Computed values

Sc4N2Te3 in Pnma; r2SCAN meta-GGA; theoretical band gap: 1.29 eV
In2Cd2Ag2TeSe5 in P1; HISS+SOC; theoretical band gap: 1.09 eV
C28H30MnN4O8 in P-1; HSE06 hybrid DFT; theoretical band gap: 2.77 eV
ThLa3N4 in Pm-3m; r2SCAN meta-GGA; theoretical band gap: 0.00 eV
ULu6O12 in R-3; HSE06 hybrid DFT; theoretical band gap: 3.58 eV
CaSrGe3 in Cmcm; HSE06 hybrid DFT; theoretical band gap: 0.00 eV
Ta4GaIn3O16 in C2, on the lattice of In3GaV4O16; r2SCAN meta-GGA; theoretical band gap: 4.56 eV
LaLi2NaP2 in P-3m1; HSE06 hybrid DFT; theoretical band gap: 1.21 eV
Zn3Mg2S4Se in I-4m2; HSE06 hybrid DFT; theoretical band gap: 3.48 eV
Al2CO (aluminium monoxycarbide) in I-42d; HSE06 hybrid DFT; theoretical band gap: 2.82 eV
TlPd2K2 in R-3m; r2SCAN+rVV10; theoretical band gap: 0.00 eV
VS2 (vanadium(IV) sulfide) in P63/mmc, on the lattice of NbS2; HSE06+D3(BJ); theoretical band gap: 0.00 eV
Ga3AsSb2 in Imm2, on the lattice of In3AsSb2; HSE06 hybrid DFT; theoretical band gap: 0.00 eV
Nb2AlGdO6 in C2; r2SCAN meta-GGA; theoretical band gap: 1.64 eV
C12H16N2OS in P-1; HSE06 hybrid DFT; theoretical band gap: 4.18 eV
Cs2KAlP2 in Ibam; HSE06 hybrid DFT; theoretical band gap: 1.89 eV
Al2Ti6O in P-3m1; HSE12s; theoretical band gap: 0.00 eV
In4Sc2O9 in P-3c1; HSE06 hybrid DFT; theoretical band gap: 4.01 eV
Zn2HgMg2Te5 in R3m; r2SCAN meta-GGA; theoretical band gap: 0.97 eV
CoFeNpP2 in I-4m2; r2SCAN meta-GGA; theoretical band gap: 0.00 eV
Pt5AuS8 in F-43m; r2SCAN meta-GGA; theoretical band gap: 0.00 eV
HfSc2Se4 in C2/m; HSE06 hybrid DFT; theoretical band gap: 0.00 eV
Al2InPAs2 in Imm2, at 1 GPa; DFT-LDA; theoretical band gap: 1.38 eV
ZnPt2Sc in I4/mmm, -2.25% uniaxial strain along [100]; HSE06 hybrid DFT; theoretical band gap: 0.00 eV
ScInK2I6 in R3; revM06; theoretical band gap: 4.45 eV
CaO2 (calcium dioxide) in C2/c, -4.5% biaxial strain in the (001) plane; GW (G0W0 from r2SCAN); theoretical band gap: 6.21 eV
BaMoSbO6 in P312; HSE06 hybrid DFT; theoretical band gap: 2.10 eV
SrMg5TeSe5 in P1; HSE06 hybrid DFT; theoretical band gap: 2.57 eV
OsCoY in Imma; r2SCAN meta-GGA; theoretical band gap: 0.00 eV
zinc blende copper monochloride; B3LYP; theoretical band gap: 2.57 eV; vs experiment: band gap 3.4 eV (sphalerite, 4.2 K, direct)
anti-NiAs-type niobium(III) nitride, -1.6% uniaxial strain along [0001]; HSE06 hybrid DFT; theoretical band gap: 0.00 eV; vs experiment: unstrained NbN (phase not stated): band gap 0 eV (a metal, no gap)
Ti3Pt2C2 in P-3m1; r2SCAN meta-GGA; theoretical band gap: 0.00 eV